C₁₄H₁₄Br₂N₆O (space group P1̄, triclinic) by r²SCAN+rVV10 -> Vzz(O) -12.3 ×10²¹ V/m², O quadrupolar asymmetry parameter ηQ 0.84, O quadrupolar coupling magnitude 7.63 MHz, highest ν_NQR(O) 2.07 MHz